Calculated properties

## Fe2 La1 P1 Si1 [I4mm]
r2SCAN results
E above hull: 182 meV per atom
cohesive energy (E_coh): 4.95 eV/atom
Fermi-level density of states: 0.37 per eV per atom
unrenormalised electronic heat capacity coefficient: 4.40 mJ/(mol K²)
density: 6.19 g/cm^3

## Mn1 Rh1 Sn4 [I422]
r2SCAN results
E above hull: 63 meV per atom
cohesive energy (E_coh): 3.78 eV/atom
Fermi-level density of states: 0.32 per eV per atom
unrenormalised electronic heat capacity coefficient: 4.50 mJ/(mol K²)
density: 8.68 g/cm^3
E_form (SOC): -0.153 eV/atom